Computed values

According to r2SCAN+rVV10, Ag(111) on ZnO(10−10) (wurtzite structure) has a metal–substrate distance of 2.28 Å.

According to r2SCAN+rVV10, copper(001) deposited on CoO-terminated delafossite-structured PtCoO2(01−11) has a metal–substrate distance of 1.40 Å.